First-principles data

In the lab, ScCl3 (R-3) shows a heat capacity of 92 J/(mol K). r2SCAN+rVV10 gives ScCl3 (R-3) a constant-volume heat capacity (Cv, 50 K) of 27.2 J/(mol K), a constant-volume heat capacity (Cv, 100 K) of 56.8 J/(mol K), a constant-volume heat capacity (Cv, 200 K) of 83.2 J/(mol K), a constant-volume heat capacity (Cv, 298 K) of 91.6 J/(mol K), a constant-volume heat capacity (Cv, 600 K) of 97.6 J/(mol K) and a constant-volume heat capacity (Cv, 1000 K) of 98.8 J/(mol K).

PBEsol+DMFT gives FeIr3 (Pm-3m) (+2.25% biaxial strain in the (111) plane, other dimensions held) (remark: doubtful: differences from other cells or methods may come from unequal k-meshes, smearings or other settings) an electronic specific heat coefficient Cel/T of 20.044 mJ/(mol K²).

r2SCAN meta-GGA gives Sc5CrRu6 (Immm) a distance to the convex hull of 26 meV/atom, an E_coh of 5.56 eV per atom, a density of states at the Fermi energy of 0.60 per eV per atom, an unrenormalized Sommerfeld coefficient γ0 of 17.0 mJ/(mol K²) and a mass per unit volume of 7.79 g/cm³.

r2SCAN meta-GGA gives Sc2Au2Zn15 (R-3m) a distance to the convex hull of 11 meV/atom, an E_coh of 2.20 eV per atom, a density of states at the Fermi energy of 0.34 per eV per atom, an unrenormalized Sommerfeld coefficient γ0 of 15.2 mJ/(mol K²), a mass per unit volume of 8.38 g/cm³ and a ΔHf (incl. SOC) of -0.257 eV per atom.

r2SCAN meta-GGA gives Ba3Pd9Sn2 (Immm) a distance to the convex hull of 86 meV/atom, an E_coh of 4.09 eV per atom, a density of states at the Fermi energy of 0.34 per eV per atom, an unrenormalized Sommerfeld coefficient γ0 of 11.2 mJ/(mol K²), a mass per unit volume of 8.24 g/cm³ and a ΔHf (incl. SOC) of -0.546 eV per atom.

r2SCAN meta-GGA predicts that LiBaAgAs2 (I-4m2) has a distance to the convex hull of 0.0 meV/atom, an E_coh of 3.27 eV per atom, a density of states at the Fermi energy of 0.11 per eV per atom, an unrenormalized Sommerfeld coefficient γ0 of 1.30 mJ/(mol K²) and a mass per unit volume of 5.87 g/cm³.

r2SCAN meta-GGA predicts that TaNb2W (P4/mmm) has a distance to the convex hull of 51 meV/atom, an E_coh of 7.20 eV per atom, a density of states at the Fermi energy of 1.08 per eV per atom, an unrenormalized Sommerfeld coefficient γ0 of 10.20 mJ/(mol K²), a mass per unit volume of 13.15 g/cm³ and a ΔHf (incl. SOC) of 0.004 eV per atom.

PBEsol+DMFT gives Zr4Ti4SiGe3 (I4mm) an electronic specific heat coefficient Cel/T of 32.36 mJ/(mol K²).

PBEsol+DMFT predicts that V2Sn (I4/mmm) has an electronic specific heat coefficient Cel/T of 6.987 mJ/(mol K²).

first-order quasi-harmonic phonons in HSE06 (with r2SCAN's k-mesh correction) predicts that YRhO3 (Pnma) has an average linear thermal expansion coefficient at room temperature (HSE06) of 6.9 ×10⁻⁶ K⁻¹, a linear expansion coefficient α averaged over 300–1000 K with the HSE06 hybrid functional of 8.3 ×10⁻⁶ K⁻¹, a HSE06 Grüneisen parameter γ at room temperature of 1.52, a HSE06 thermal pressure coefficient at room temperature of 4.23 MPa/K, a B_Reuss at room temperature from HSE06 of 200.6 GPa and an isobaric molar heat capacity at room temperature using the HSE06 hybrid functional of 96.0 J/(mol K).

r2SCAN+rVV10 gives C2H10N2O12S4Zn3 (C2/c) a phonon entropy at 50 K of 56 J/(mol K), a phonon entropy at 100 K of 162 J/(mol K), a phonon entropy at 200 K of 353 J/(mol K), a phonon entropy at 298 K of 505 J/(mol K), a phonon entropy at 600 K of 865 J/(mol K) and a phonon entropy at 1000 K of 1195 J/(mol K).

r2SCAN meta-GGA predicts that LaZn4 (I4/mmm) has a distance to the convex hull of 7 meV/atom, an E_coh of 2.33 eV per atom, a density of states at the Fermi energy of 0.67 per eV per atom, an unrenormalized Sommerfeld coefficient γ0 of 7.85 mJ/(mol K²) and a mass per unit volume of 6.87 g/cm³.

r2SCAN meta-GGA gives BaNi5Si2 (Immm) a distance to the convex hull of 136 meV/atom, an E_coh of 4.65 eV per atom, a density of states at the Fermi energy of 0.58 per eV per atom, an unrenormalized Sommerfeld coefficient γ0 of 10.88 mJ/(mol K²) and a mass per unit volume of 6.75 g/cm³.

r2SCAN meta-GGA gives double perovskite Ba2ScTaO6 (Fm-3m) a constant-volume heat capacity (Cv, 50 K) of 41 J/(mol K), a constant-volume heat capacity (Cv, 100 K) of 100 J/(mol K), a constant-volume heat capacity (Cv, 200 K) of 171 J/(mol K), a constant-volume heat capacity (Cv, 298 K) of 204 J/(mol K), a constant-volume heat capacity (Cv, 600 K) of 236 J/(mol K) and a constant-volume heat capacity (Cv, 1000 K) of 244 J/(mol K).

r2SCAN meta-GGA gives Y3MgAgAu2Cd2 (Amm2) a distance to the convex hull of 0.0 meV/atom, an E_coh of 3.51 eV per atom, a density of states at the Fermi energy of 0.72 per eV per atom, an unrenormalized Sommerfeld coefficient γ0 of 15.21 mJ/(mol K²), a mass per unit volume of 8.29 g/cm³ and a ΔHf (incl. SOC) of -0.653 eV per atom.

PET-OMat, harmonic, on a structure that the potential relaxed and DFT didn't predicts that NiInO3 (P21/c) has a first phononic band gap edge ratio from a machine-learned interatomic potential (upper/lower, 1 when there is no gap) of 1, an EZP (ML potential) of 56.8 meV/atom and a vibrational entropy at 298 K by a learned potential of 108.0 J/(mol K).

PBEsol+DMFT predicts that Co4PdPtNi6 (P3m1) (1 + 1 superlattice) has an electronic specific heat coefficient Cel/T of 233.2 mJ/(mol K²).

r2SCAN+rVV10 gives Sb4Te3 (R-3m) a phonon entropy at 50 K of 68.6 J/(mol K), a phonon entropy at 100 K of 157.5 J/(mol K), a phonon entropy at 200 K of 268.1 J/(mol K), a phonon entropy at 298 K of 336.0 J/(mol K), a phonon entropy at 600 K of 457.1 J/(mol K) and a phonon entropy at 1000 K of 546.0 J/(mol K).

r2SCAN meta-GGA predicts that Ca5In2P6 (Pbam) has a constant-volume heat capacity (Cv, 50 K) of 73 J/(mol K), a constant-volume heat capacity (Cv, 100 K) of 182 J/(mol K), a constant-volume heat capacity (Cv, 200 K) of 273 J/(mol K), a constant-volume heat capacity (Cv, 298 K) of 299 J/(mol K), a constant-volume heat capacity (Cv, 600 K) of 317 J/(mol K) and a constant-volume heat capacity (Cv, 1000 K) of 322 J/(mol K).

r2SCAN meta-GGA predicts that Ag8ZnAl4 (C2/m) has a distance to the convex hull of 29 meV/atom, an E_coh of 3.01 eV per atom, a density of states at the Fermi energy of 0.26 per eV per atom, an unrenormalized Sommerfeld coefficient γ0 of 7.9 mJ/(mol K²) and a mass per unit volume of 8.13 g/cm³.

r2SCAN meta-GGA predicts that ScZn3 (Pnma) has a distance to the convex hull of 0.0 meV/atom, an E_coh of 2.47 eV per atom, a density of states at the Fermi energy of 0.43 per eV per atom, an unrenormalized Sommerfeld coefficient γ0 of 4.04 mJ/(mol K²) and a mass per unit volume of 6.18 g/cm³.

r2SCAN, harmonic predicts that LaMg2TaN4 (I-42m) has an upper-to-lower edge frequency ratio of the lowest phonon band gap (r2SCAN, 1 if no gap) of 1.09, a DFT-r2SCAN zero point energy of 67.5 meV/atom and a r2SCAN vibrational entropy at 298 K of 157.6 J/(mol K).

r2SCAN meta-GGA gives Mg3Zn3Ga8 (Immm) a distance to the convex hull of 50 meV/atom, an E_coh of 2.36 eV per atom, a density of states at the Fermi energy of 0.31 per eV per atom, an unrenormalized Sommerfeld coefficient γ0 of 10.1 mJ/(mol K²) and a mass per unit volume of 5.61 g/cm³.

r2SCAN, harmonic, at constant volume predicts that Ag2ZnSiO4 (Pc) has a harmonic phonon specific heat Cph at 298 K using the r2SCAN functional of 152.8 J/(mol K).

r2SCAN meta-GGA predicts that CaIn2P2 (R-3m) has an entropy at 298.15 K of 162.95 J/(mol K).

Experiment gives LiCl (Fm-3m) a standard entropy of 59.33 J/(mol K) (298.15 K). r2SCAN meta-GGA gives B1 LiCl a phonon entropy at 50 K of 3.4 J/(mol K), a phonon entropy at 100 K of 16.0 J/(mol K), a phonon entropy at 200 K of 40.8 J/(mol K), a phonon entropy at 298 K of 58.4 J/(mol K), a phonon entropy at 600 K of 91.8 J/(mol K) and a phonon entropy at 1000 K of 117.0 J/(mol K).

r2SCAN+U+rVV10 gives Rb3CdCr2Cl9 (P-3m1) a distance to the convex hull of 18 meV/atom, a density of states at the Fermi energy of 0.09 per eV per atom, an unrenormalized Sommerfeld coefficient γ0 of 3.1 mJ/(mol K²) and a mass per unit volume of 3.45 g/cm³.

r2SCAN meta-GGA gives Hf2CrFe3 (R-3m) a distance to the convex hull of 94 meV/atom, an E_coh of 5.13 eV per atom, a density of states at the Fermi energy of 0.78 per eV per atom, an unrenormalized Sommerfeld coefficient γ0 of 11.04 mJ/(mol K²), a mass per unit volume of 11 g/cm³ and a ΔHf (incl. SOC) of -0.103 eV per atom.

r2SCAN meta-GGA predicts that Nb3MoS6 (P6322) has a distance to the convex hull of 24 meV/atom, an E_coh of 5.47 eV per atom, a density of states at the Fermi energy of 0.09 per eV per atom, an unrenormalized Sommerfeld coefficient γ0 of 2.2 mJ/(mol K²) and a mass per unit volume of 5.26 g/cm³.

r2SCAN meta-GGA predicts that Ca2AgAu (Fm-3m) has a frequency of the lowest Γ-point optical mode (negative values denote imaginary frequencies) of 53.07 cm⁻¹, an αV/3 (300 K) of 22.15 ×10⁻⁶ K⁻¹, a macroscopic Grüneisen parameter at room temperature of 1.884, an isobaric heat capacity at room temperature of 102.60 J/(mol K) and an entropy at 298.15 K of 186.12 J/(mol K).

r2SCAN meta-GGA predicts that Y3Al5 (Pnma) has a distance to the convex hull of 48 meV/atom, an E_coh of 4.30 eV per atom, a density of states at the Fermi energy of 0.52 per eV per atom, an unrenormalized Sommerfeld coefficient γ0 of 9.76 mJ/(mol K²) and a mass per unit volume of 3.78 g/cm³.

PBEsol+DMFT predicts that Mn5B2Ga (I4/mcm) has an electronic specific heat coefficient Cel/T of 93.52 mJ/(mol K²).